Simulation summary

Q: What does r2SCAN give for Mn4P6N12S (No. 217) (at 600 K)?
A: The isotopically pure lattice thermal conductivity is 12 W/(m K), the isochoric heat capacity is 2.81 MJ/(m³ K), the heat capacity weighted anharmonic linewidth percent of frequency is 1.6 and the cubic forces at classical thermal displacements percent of harmonic is 17.

Task: estimate the r2SCAN result for AlFe3LiSi3N8 (No. 81) (remark: the magnetic order is undecided).
Answer: magnetic moment 0.25 μB per atom

Q: What does r2SCAN+rVV10 give for PtSi(100) [Pnma] on KAs(001) [P212121]?
A: The shortest distance across is 2.44 Å and the interface dipole is 3.27 eV.

Task: estimate the r2SCAN result for AlNi6La2Si (No. 12).
Answer: width of hyperbolic range 0.00 eV and mean interband ε2 from 800 to 2500 nm 44